Compound	Space group	Theory	Remark	Result
Si14B4C17	R3m	HSE06	-	net moment per formula unit 0.00 μB
Ba₂SnMo₂N₄	P1, triclinic	r2SCAN	-	magnetic moment per formula unit 0.00 μB
Cs₂RbLuF₆	Fm3̄m, cubic	r2SCAN	-	total spin moment per formula unit 0.00 μB
RhPtCd2H2	P4/mmm	r2SCAN	-	magnetic moment per formula unit 0.00 μB
NbWRu2Co2	Imm2	PBEsol	another spin order may be lower	total spin moment 0.55 μB/formula unit
SrAgP	P6₃/mmc, hexagonal	r2SCAN	-	total magnetic moment 0.00 μB/formula unit
KAuTl2	P63/mmc	r2SCAN	-	total spin moment per formula unit 0.00 μB
Mn₂FePd	P4/mmm, tetragonal	optB88-vdW	another spin order may be lower	total magnetic moment 7.97 μB/formula unit